First-principles data

We ran r²SCAN+U+rVV10 on Cl8 Ga2 Mn1 [Pc] and found that its magnetization M is 0.5 μ_B/atom.

When a (110) slab of Ag1 In1 Y4 [P4/mmm] (slab thickness = 5.0 Å) is calculated with PET-OMat-S (machine-learned potential), the specific surface energy is 0.8 J/m2.

When As4 Ca8 H2 O1 [I4/mmm] is calculated with r2SCAN, the ΔHf is -1.5 eV/atom.

We ran r2SCAN on Ag6 Au5 Sb1 [Immm] and found that its bare conduction-electron plasma energy Ep is 5.99 eV, its lowest of the three principal unscreened plasma energies is 5.09 eV, its quasi-static Q_LSPR (−ε1/ε2) at 633 nm is 1.3, its αs (opaque sample) is 22 %, its visible light transmittance of a 10 nm film is 31 % and its hyperbolic bandwidth is 0.00 eV.

We ran PBEsol on Al2 Cu1 In1 O4 [P-6m2] (with the lattice vectors of InCuGa2O4) and found that its calculated band gap is 0.0 eV.

When B2 Co5 Mn1 Sc2 [P4/mbm] is calculated with r2SCAN, the log-log slope of magnetic moment versus volume is 1.56 and the bulk modulus is 172 GPa.

We ran r²SCAN + SOC on p-type carriers in Ba1 Ge2 Sr3 [Pmc21] (remark: The undoped crystal's own electrons and holes change the coefficient by 10 μV/K or more up to 10¹⁸ per cm³ at 600 K and up to 10¹⁹ at 900 K, and the second set's often at heavier doping and lower temperature too. Those values, of which some even have their sign reversed, hang on the gap, and on giving electrons and holes the same relaxation time. r2SCAN usually makes a gap too narrow. HSE06 gives these bands a gap of 0.54 eV) and found that its thermopower at 900 K for a doping level of 1e+18 cm⁻³ is -120 μV K⁻¹, its thermopower at 900 K for a doping level of 1e+19 cm⁻³ is 85 μV K⁻¹, its thermopower at 900 K for a doping level of 1e+20 cm⁻³ is 232 μV K⁻¹ and its thermopower at 900 K for a doping level of 1e+21 cm⁻³ is 109 μV K⁻¹.

When Cd1 F7 K3 [Cm] is calculated with r2SCAN, the calculated direct band gap is 0.96 eV.

When LaAu8Al4 [I4/mmm] is calculated with r2SCAN, the ħω_p is 4.89 eV, the root-mean-square Fermi velocity is 6.68 ×10⁵ m/s, the ρ·λ is 14.9 ×10⁻¹⁶ Ω m², the min. plasma freq. is 4.46 eV, the largest principal plasma frequency is 5.64 eV and the product of resistivity and electron mean free path along the most favourable axis is 11.6 ×10⁻¹⁶ Ω m².

We ran r²SCAN+rVV10 on the (101) surface of AgCd2InSe4 [I-42m] (ending in half a plane of Ag over Se) and found that its displacement of surface silver atoms away from the middle of the slab is -1.13 Å.

We ran r2SCAN on Cr1 Mo2 Nb1 [F-43m] and found that its interband contribution to ε2 at 0.5 eV is 90, its interband contribution to ε2 at 0.75 eV is 46, its interband contribution to ε2 at 1 eV is 31, its interband contribution to ε2 at 1.25 eV is 41, its interband contribution to ε2 at 1.5 eV is 54 and its interband contribution to ε2 at 2 eV is 32.

When the In_i defect in Al1 In3 Sb4 [P-43m] (in the growth regime where the defect forms most readily) is calculated with r²SCAN+rVV10 with HSE06 band edges (remark: further charges may be stable), the formation energy in the +2 charge state with the Fermi level at the valence band maximum is 1.41 eV, the formation energy in the +1 charge state with the Fermi level at the valence band maximum is 1.25 eV and the formation energy in the 0 charge state with the Fermi level at the valence band maximum is 2.08 eV.

We ran r2SCAN on Mn2Au6Al [P42/mnm] and found that its electronic density of states N(EF) with SO coupling is 0.25 per eV per atom.

When Pd2 Pt2 Zn1 [Immm] is calculated with r2SCAN, the hyperbolic bandwidth is 0.00 eV and the mean interband ε″ (800–2500 nm) is 59.

We ran r2SCAN on Se8 Si1 Ta4 [F-43m] and found that its Ta-5d N(EF) per eV per Ta atom is 1.43, its Si-3p N(EF) per eV per Si atom is 0.47 and its Se-4p N(EF) per eV per Se atom is 0.15.

When Ni4Cu4AlIn5 [Amm2] is calculated with r2SCAN, the ΔHf is -0.1 eV/atom.

We ran r²SCAN + SOC on p-type carriers in As2 Cd2 Sr1 [P-3m1] (remark: The undoped crystal's own electrons and holes change the coefficient by 10 μV/K or more up to 10¹⁸ per cm³ at 900 K, and the second set's often at heavier doping and lower temperature too. Those values hang on the gap, and on giving electrons and holes the same relaxation time. r2SCAN usually makes a gap too narrow. HSE06 gives these bands a gap of 0.84 eV) and found that its thermopower at 600 K for a doping level of 1e+18 cm⁻³ is 520 μV K⁻¹, its thermopower at 600 K for a doping level of 1e+19 cm⁻³ is 332 μV K⁻¹, its thermopower at 600 K for a doping level of 1e+20 cm⁻³ is 172 μV K⁻¹ and its thermopower at 600 K for a doping level of 1e+21 cm⁻³ is 68 μV K⁻¹.

We ran r2SCAN on Br1 F2 K2 Na1 [P4/mmm] and found that its number of electrons in occupied 3p states per K atom is 6.0, its centroid of the occupied K 3p PDOS (E_VBM = 0) is -11.31 eV, its number of electrons in occupied 4p states per Br atom is 5.8, its centroid of the occupied Br 4p PDOS (E_VBM = 0) is -0.48 eV, its number of electrons in occupied 2p states per F atom is 5.8 and its centroid of the occupied F 2p PDOS (E_VBM = 0) is -1.60 eV.

When the O_i defect in delafossite YCuO2 [R-3m] is calculated with r²SCAN with HSE06 band edges (remark: further charges may be stable), the zero-phonon line for hole capture in charge state -1 is 1.96 eV, the reorganisation energy λ for hole capture by a centre of charge -1 is 0.46 eV, the luminescence band maximum for radiative capture of a hole by the defect with charge -1 is 1.51 eV and the emission FWHM at 300 K for hole capture in charge state -1 is 0.40 eV.

When a random substitutional alloy of In1.8Lu0.2Si2O7 [C2/m] is calculated with r2SCAN, the volume per atom is 12 Å^3/atom.

When ZrNb3O6 [R-3] (at 300 K) is calculated with r2SCAN, the lattice component of thermal conductivity (κl) is 12 W m⁻¹ K⁻¹, the phonon thermal conductivity of the isotopically pure crystal is 12 W m⁻¹ K⁻¹, the lattice thermal conductivity at a crystallite size of 100 nm is 5.6 W m⁻¹ K⁻¹, the lattice thermal diffusivity is 5.4 mm²/s, the ρc_v is 2.27 MJ/(m³ K) and the heat-capacity-weighted anharmonic phonon linewidth as a percentage of frequency is 0.94.

We ran r²SCAN+U on Ba1 F2 Fe2 O7 P2 [Pmmn] and found that its specific heat at constant volume at 298 K is 0.542 J g⁻¹ K⁻¹.

We ran PBEsol on Mg1 Si5 [Cmcm] and found that its volume per atom is 20 Å^3/atom.

We ran r2SCAN on Sr1 Te3 [P4/mbm] (remark: doubtful: the cell's symmetry or starting geometry may have kept it from a lower structure) and found that its volume per atom is 33 Å^3/atom.